[r²SCAN+rVV10] orthorhombic La2Te2S (Ibam): B/G = 2.65, longitudinal speed of sound = 3.75 km s⁻¹, vt = 1.88 km s⁻¹, average sound speed v_avg = 2.11 km s⁻¹, θD = 195 K, minimum lattice contribution to the thermal conductivity = 0.40 W/m·K
[r2SCAN] trigonal AgMgRhF6 (P-31c): B/G = 3.19, longitudinal speed of sound = 4.17 km s⁻¹, vt = 1.96 km s⁻¹, average sound speed v_avg = 2.21 km s⁻¹, θD = 273 K, minimum lattice contribution to the thermal conductivity = 0.78 W/m·K
[r2SCAN] rhombohedral La3Ni7Ga2 (R-3m) (remark: metallic, and in good metals electrons carry most of the heat): B/G = 2.68, longitudinal speed of sound = 4.48 km s⁻¹, vt = 2.23 km s⁻¹, average sound speed v_avg = 2.51 km s⁻¹, θD = 296 K, minimum lattice contribution to the thermal conductivity = 0.79 W/m·K
[r2SCAN] KZn13 (Fm-3c) (remark: metallic, and in good metals electrons carry most of the heat): B/G = 1.25, longitudinal speed of sound = 4.92 km s⁻¹, vt = 3.06 km s⁻¹, average sound speed v_avg = 3.37 km s⁻¹, θD = 398 K, minimum lattice contribution to the thermal conductivity = 0.97 W/m·K
[r²SCAN+U] triclinic MgFeSn2O6 (P1): B/G = 2.46, longitudinal speed of sound = 6.47 km s⁻¹, vt = 3.32 km s⁻¹, average sound speed v_avg = 3.72 km s⁻¹, θD = 491 K, minimum lattice contribution to the thermal conductivity = 1.4 W/m·K
[r2SCAN] Mg4AuIn (Pmmm) (remark: metallic, and in good metals electrons carry most of the heat): B/G = 1.76, longitudinal speed of sound = 3.92 km s⁻¹, vt = 2.23 km s⁻¹, average sound speed v_avg = 2.48 km s⁻¹, θD = 262 K, minimum lattice contribution to the thermal conductivity = 0.59 W/m·K
[r2SCAN] orthorhombic MoRuB (Pnma) (remark: metallic, and in good metals electrons carry most of the heat): B/G = 2.03, longitudinal speed of sound = 7.15 km s⁻¹, vt = 3.90 km s⁻¹, average sound speed v_avg = 4.35 km s⁻¹, θD = 571 K, minimum lattice contribution to the thermal conductivity = 1.6 W/m·K
[r2SCAN] tetragonal Ti2MnCu (P4/mmm) (remark: metallic, and in good metals electrons carry most of the heat): B/G = 2.86, longitudinal speed of sound = 6.10 km s⁻¹, vt = 2.98 km s⁻¹, average sound speed v_avg = 3.35 km s⁻¹, θD = 417 K, minimum lattice contribution to the thermal conductivity = 1.2 W/m·K
[r²SCAN+rVV10] vacancy-ordered double perovskite Rb2PdCl6: B/G = 1.80, longitudinal speed of sound = 3.15 km s⁻¹, vt = 1.78 km s⁻¹, average sound speed v_avg = 1.98 km s⁻¹, θD = 199 K, minimum lattice contribution to the thermal conductivity = 0.43 W/m·K
[r²SCAN+U] rhombohedral CoSiF6 (R-3): B/G = 1.01, longitudinal speed of sound = 4.89 km s⁻¹, vt = 3.19 km s⁻¹, average sound speed v_avg = 3.50 km s⁻¹, θD = 467 K, minimum lattice contribution to the thermal conductivity = 1.3 W/m·K
[r2SCAN] Mo3C2 (R-3c) (remark: metallic, and in good metals electrons carry most of the heat): B/G = 2.98, longitudinal speed of sound = 7.14 km s⁻¹, vt = 3.44 km s⁻¹, average sound speed v_avg = 3.87 km s⁻¹, θD = 507 K, minimum lattice contribution to the thermal conductivity = 1.5 W/m·K
[r²SCAN+rVV10] monoclinic Rb3TlCl6 (P21/c): B/G = 2.20, longitudinal speed of sound = 2.90 km s⁻¹, vt = 1.54 km s⁻¹, average sound speed v_avg = 1.72 km s⁻¹, θD = 164 K, minimum lattice contribution to the thermal conductivity = 0.34 W/m·K
[r2SCAN] tetragonal ScIr2SiB (I4mm) (remark: metallic, and in good metals electrons carry most of the heat): B/G = 1.82, longitudinal speed of sound = 5.82 km s⁻¹, vt = 3.28 km s⁻¹, average sound speed v_avg = 3.65 km s⁻¹, θD = 453 K, minimum lattice contribution to the thermal conductivity = 1.2 W/m·K
[r2SCAN] rhombohedral YSbO3 (R3m): B/G = 2.86, longitudinal speed of sound = 4.64 km s⁻¹, vt = 2.27 km s⁻¹, average sound speed v_avg = 2.55 km s⁻¹, θD = 291 K, minimum lattice contribution to the thermal conductivity = 0.75 W/m·K
[r2SCAN] Zr2Mn2Sn (Cmmm) (remark: metallic, and in good metals electrons carry most of the heat): B/G = 2.07, longitudinal speed of sound = 4.62 km s⁻¹, vt = 2.50 km s⁻¹, average sound speed v_avg = 2.80 km s⁻¹, θD = 310 K, minimum lattice contribution to the thermal conductivity = 0.74 W/m·K
[r2SCAN] cubic ZrTi2H4 (Fd-3m) (remark: metallic, and in good metals electrons carry most of the heat): B/G = 1.88, longitudinal speed of sound = 7.08 km s⁻¹, vt = 3.95 km s⁻¹, average sound speed v_avg = 4.40 km s⁻¹, θD = 616 K, minimum lattice contribution to the thermal conductivity = 1.8 W/m·K
[r²SCAN+rVV10] vacancy-ordered double perovskite Cs2PtI6: B/G = 1.83, longitudinal speed of sound = 2.12 km s⁻¹, vt = 1.19 km s⁻¹, average sound speed v_avg = 1.33 km s⁻¹, θD = 115 K, minimum lattice contribution to the thermal conductivity = 0.21 W/m·K
[r2SCAN] tetragonal Ca3ScPt4 (P4/mmm) (remark: metallic, and in good metals electrons carry most of the heat): B/G = 2.91, longitudinal speed of sound = 3.62 km s⁻¹, vt = 1.76 km s⁻¹, average sound speed v_avg = 1.98 km s⁻¹, θD = 217 K, minimum lattice contribution to the thermal conductivity = 0.54 W/m·K
[r2SCAN] monoclinic YGaO3 (C2/c): B/G = 2.56, longitudinal speed of sound = 6.05 km s⁻¹, vt = 3.07 km s⁻¹, average sound speed v_avg = 3.44 km s⁻¹, θD = 432 K, minimum lattice contribution to the thermal conductivity = 1.2 W/m·K
[r2SCAN] cubic Ce4Rh12Si (Im-3m) (remark: metallic, and in good metals electrons carry most of the heat): B/G = 5.05, longitudinal speed of sound = 4.64 km s⁻¹, vt = 1.84 km s⁻¹, average sound speed v_avg = 2.08 km s⁻¹, θD = 243 K, minimum lattice contribution to the thermal conductivity = 0.71 W/m·K
[r2SCAN] monoclinic La4YIn (P21/m) (remark: metallic, and in good metals electrons carry most of the heat): B/G = 1.89, longitudinal speed of sound = 3.01 km s⁻¹, vt = 1.68 km s⁻¹, average sound speed v_avg = 1.87 km s⁻¹, θD = 173 K, minimum lattice contribution to the thermal conductivity = 0.34 W/m·K
[r2SCAN] tetragonal La5MgAg4 (P4/mmm) (remark: metallic, and in good metals electrons carry most of the heat): B/G = 2.93, longitudinal speed of sound = 3.26 km s⁻¹, vt = 1.58 km s⁻¹, average sound speed v_avg = 1.77 km s⁻¹, θD = 173 K, minimum lattice contribution to the thermal conductivity = 0.38 W/m·K
[r2SCAN] hexagonal GdNiP (P63/mmc) (remark: metallic, and in good metals electrons carry most of the heat): B/G = 1.96, longitudinal speed of sound = 5.21 km s⁻¹, vt = 2.87 km s⁻¹, average sound speed v_avg = 3.20 km s⁻¹, θD = 369 K, minimum lattice contribution to the thermal conductivity = 0.91 W/m·K
[r2SCAN] orthorhombic ErPt2Si (Pnma) (remark: metallic, and in good metals electrons carry most of the heat): B/G = 2.70, longitudinal speed of sound = 4.17 km s⁻¹, vt = 2.07 km s⁻¹, average sound speed v_avg = 2.33 km s⁻¹, θD = 269 K, minimum lattice contribution to the thermal conductivity = 0.70 W/m·K